First-principles data

| Crystal | Symmetry | Method | Mean interband ε2 from 800 to 2500 nm |
|---|---|---|---|
| La4CoBi | C2/c | DFT (r2SCAN) | 34 |